According to DFT (r2SCAN), Rh3In (I4/mmm) has a volume of the unit cell of 120.5 Å³ and a number of atoms in the cell of 8.
According to MACE-MPA-0 (machine-learned potential), SiO2 (C2/m) has a volume of the unit cell (Z = 8) of 224.2 Å³ and a volume per atom of 9.343 Å³.
According to DFT (r2SCAN), NaVTcO5 (C2/c) has a volume of the unit cell (Z = 4) of 406.7 Å³.
According to DFT (r2SCAN), MnNiSi (P-62m) has a volume of the unit cell (Z = 3) of 108.7 Å³ and a volume per atom of 12.08 Å³.
At the r2SCAN+rVV10 level, PbBi2TeSe3 (P2/m) shows a volume of the unit cell (14 atoms) of 428.9 Å³.
According to PET-OMat-S (machine-learned potential), Cs2KYCl6 (Fm-3m) has a volume of the unit cell of 1455 Å³ and a number of formula units Z of 4.
According to r2SCAN+rVV10, Ni3Ga2Sb4 (C2/m) has a volume of the unit cell (126 atoms) of 2344 Å³.
According to DFT (PBE), TiTa2W3 (P2/m) has a volume of the unit cell of 100.7 Å³ and a number of atoms in the cell of 6.